Computed values

Within DFT (PBEsol), Ba₂AgCu (#160) (-1% isotropic strain within the (112̄0) plane) is found to have a volume per atom of 36.0 Å3/atom.
C₁₆H₁₂B₂Mn₂O₆ (#14) was studied in r2SCAN+rVV10, where its net magnetization equals 0.00 μB per atom.
VNO2F6 (Cmmm) (at 4 GPa) was studied in r2SCAN+D3(BJ), where its lowest optical phonon frequency at Γ (imaginary shown as negative) equals -26.11 cm^-1.
Ba₂Zn₂As₃ (#12) was studied in r2SCAN+rVV10, where its elastic stiffness C46 equals -3.6 GPa.